Calculated properties

RbLaIn2Br6 in R3; r2SCAN+rVV10; electron mass (in the ab plane): 32 m_e; electron mass (along c): 45 m_e
delafossite-type CuNbN2; r²SCAN; electron mass (in the ab plane): 0.34 m_e; electron mass (along c): 0.40 m_e
orthorhombic Rb3AuPb4 in Pmmn, orthorhombic; r²SCAN; electron mass (along c): 0.31 m_e; electron mass (along a): 0.54 m_e; electron mass (along b): 0.70 m_e
rhombohedral Bi2CoAlO6 in R3, rhombohedral; r2SCAN+U; electron mass (in the ab plane): 1.1 m_e; electron mass (along c): 1.1 m_e
triclinic NaPb2VF8 in P-1, triclinic; r2SCAN+U; electron mass (along b): 34 m_e
Ca2VN3 in Cmce; r²SCAN; electron mass (along a): 0.41 m_e; electron mass (along c): 1.3 m_e; electron mass (along b): 4.5 m_e
triclinic C28H18N6O10Zn2 in P-1, triclinic; r2SCAN+rVV10; electron mass (at 15° from the normal to the ac plane): 1.9 m_e; electron mass (at 9° from a): 7.3 m_e
rhombohedral Cd2GeI6 in R-3m, rhombohedral; r2SCAN+rVV10; electron mass (in the ab plane): 0.44 m_e; electron mass (along c): 1.0 m_e